DFT results

r²SCAN+rVV10 gives BaO (space group #194) a me* of 0.42 m_0. Measurements on BaO (phase not stated) find an electron mass of 0.59 m_e (600 K, Hall mobility). SG4 predicts that In4GeSb2Te (space group #121) has a volume per atom of 33.4 Å³/atom. r²SCAN predicts that Zn2NF (space group #33) has an electronic contribution to the dielectric constant of 3.38, an ε_ion of 4.33, a RI of 1.84, a Δn of 0.053, an electronic zero-frequency reflectivity R(0) of 0.087 and an αel of 6.84 Å³ per formula unit. r²SCAN with HSE06 band edges gives a Mg antisite on the In site in CuMg2InS4 (space group #121) (remark: further charges may be stable) a ZPL energy for electron capture by the 0 charge state of 1.75 eV, a lattice reorganization energy λ (e⁻ capture, initial q = 0) of 0.15 eV, a luminescence band maximum for radiative capture of an electron by the defect with charge 0 of 1.60 eV and a spectral width of the emission at T = 300 K (e⁻ capture, initial q = 0) of 0.21 eV.